Calculated properties

Compound, Symmetry, Case, Theory, Cleavage energy [J/m2]
BiSbSeTe2, "C2/m, No. 12", "sheet, 1L nanosheet", DFT-LDA, 0.3
bismuthinite (Bi2S3), -, "sheet, 2L", SevenNet-0+D3(BJ) (machine-learned potential), 0.7